UBe2Ge2 (I4/mmm) was studied in PBE, where its unit cell volume (Z = 2) equals 154.8 Å³.
FeSi (Pm-3m) was studied in r2SCAN, where its unit cell volume (Z = 1) equals 20.30 Å³ and its volume per atom equals 10.15 Å³.
Within r²SCAN+rVV10, Ag6Au3BiSn2 (P3m1, no. 156) is found to have a unit cell volume of 232.8 Å³ and a number of atoms in the cell of 12.
Within r2SCAN, CaO11V4 (Cmcm, no. 63) is found to have a unit cell volume (Z = 4) of 929.3 Å³ and a volume per atom of 14.52 Å³.
Mg4Mn6O15Rb (Im-3m, no. 229) was studied in r²SCAN+U, where its unit cell volume equals 569.9 Å³ and its number of atoms in the cell equals 52.
As2CsNiTl (Cmcm, no. 63) was studied in r²SCAN+rVV10, where its unit cell volume (Z = 4) equals 560.2 Å³.
Within PET-OMAD-S (machine-learned potential), AgMg2NiSb2 (P-4m2, no. 115) is found to have a unit cell volume (6 atoms) of 121.4 Å³.
CdCu2GeSe2Te2 (Fmm2, no. 42) was studied in PBEsol, where its unit cell volume (Z = 4) equals 806.7 Å³ and its volume per atom equals 25.21 Å³.
Rb2Zn2PAs (P3m1) was studied in PBEsol, where its unit cell volume equals 174.5 Å³ and its number of formula units Z equals 1.
Within PBEsol, antifluorite diiridium phosphide is found to have a unit cell volume of 169.3 Å³ and a number of atoms in the cell of 12.
Within PBE, silica (I222, no. 23) is found to have a unit cell volume of 357.6 Å³, a number of formula units Z of 10 and a volume per atom of 11.92 Å³.
C11H17NO3S (P-1) was studied in r²SCAN+rVV10, where its unit cell volume (Z = 2) equals 570.9 Å³.